formula  symmetry  system  functional  remark  result
BaIn2Sn2  No. 139  -  r²SCAN  -  reflectivity at 450 nm 61 %; reflectivity at 550 nm 58 %; reflectivity at 633 nm 58 %; reflectivity at 650 nm 58 %
Mn2CoGa  No. 216  Li atom occupying a Ga lattice site (Li_Ga), 1 out of 8  r²SCAN  -  unit-cell parameter a 5.872 Å; mean dopant-site bond length (CN = 8) 2.502 Å; ΔV_atom/V_atom -1.048 %
AsCl5  C2/m  -  rev-vdW-DF2  doubtful  directionally averaged hole effective mass (harmonic mean) 2.320 m_0
C2H6Cl2SSe  No. 4  -  HSEsol  -  calculated direct band gap 3.943 eV
CoAsS  Pca21  -  r2SCAN shifted to the HSE06 gap  -  long-wavelength index of refraction 3.95; high-frequency relative permittivity 15.6; refractive index n (λ = 589 nm) 5.01; long-wavelength Δn 0.010; 589 nm birefringence 0.078; optical absorption edge at 1 μm⁻¹ (direct transitions only) 2.13 eV
SrV3O7  No. 62  O(1s) photoemission peak  r2SCAN+U  -  E_B referred to the valence-band maximum (VBM) 529.86 eV
melt-quenched amorphous Zn0.65In0.35O1.175  -  -  r2SCAN+rVV10  a learned potential made the glass  average Born effective charge of In 3.19 e; average Born effective charge of O -2.12 e; average Born effective charge of Zn 2.11 e
titanite-type CaGe2O5  C2/c  -3% uniaxial strain along [010], other dimensions held  LDA  -  E_strained − E_unstrained 10.20 meV per atom; uniaxial stress (+ tensile, − compressive) -10.13 GPa
Zr2Si  No. 140  (001)-plane biaxial strain: +0.8%  HSE06  -  lowest optical phonon frequency at Γ (imaginary shown as negative) 149.7 cm^-1
Y2Ni4GeP3  No. 115  -  r²SCAN  -  interband contribution to ε_2 at 0.5 eV 50; interband contribution to ε_2 at 0.75 eV 35; interband contribution to ε_2 at 1 eV 26; interband contribution to ε_2 at 1.25 eV 17; interband contribution to ε_2 at 1.5 eV 16; interband contribution to ε_2 at 2 eV 16
CaRhF5  No. 15  holes  r2SCAN + SOC  The undoped crystal's own electrons and holes change the coefficient by 10 μV/K or more up to 10¹⁹ per cm³ at 900 K, and the second set's often at heavier doping and lower temperature too. Those values, of which some even have their sign reversed, hang on the gap, and on giving electrons and holes the same relaxation time. r2SCAN usually makes a gap too narrow. HSE06 gives these bands a gap of 3.11 eV; The holes are so heavy that they may hop rather than move in bands, which the calculation assumes  Seebeck coefficient S at T = 600 K and doping concentration 1e+18 cm⁻³ 810 μV K⁻¹; Seebeck coefficient S at T = 600 K and doping concentration 1e+19 cm⁻³ 612 μV K⁻¹; Seebeck coefficient S at T = 600 K and doping concentration 1e+20 cm⁻³ 414 μV K⁻¹; Seebeck coefficient S at T = 600 K and doping concentration 1e+21 cm⁻³ 213 μV K⁻¹
BaSrZn2In2  No. 164  -  r²SCAN  -  wavelength at the reflectance minimum 450 nm; reflectivity at the dip wavelength 41 %
Hf2WPd  P4/mmm  +4.5% uniaxial strain along [110], other dimensions held  GGA-PBEsol  -  DOS near E_F (about ±0.2 eV) 0.735 states/eV per atom; ⟨v_F⟩ 4.024 10⁵ m/s; E_strained − E_unstrained 29.39 meV per atom; uniaxial stress (+ tensile, − compressive) 10.92 GPa
TaW4Ru  No. 35  -  r²SCAN  -  DOS near E_F (about ±0.2 eV) 0.779 states/eV per atom; Drude plasma energy ħω_p averaged over directions 5.054 eV; mean ρ_0 × λ over crystal directions 10.57 10⁻¹⁶ Ω m²
Cs5H3F2  No. 12  +2.4% biaxial strain parallel to (001), zero out-of-plane strain  GGA-PBEsol  -  static ε_r 12.1
Cd4Zn2S3Te3  Cm  +0.5% biaxial strain in the (001) plane  GGA-PBEsol  -  E_strained − E_unstrained 0.329 meV per atom; mean in-plane normal stress in the tension-positive convention 0.486 GPa